DFT results

[r2SCAN meta-GGA] rhombohedral Zr3Nb2MoC6 in R3m, rhombohedral: total spin moment = 0.00 μB per formula unit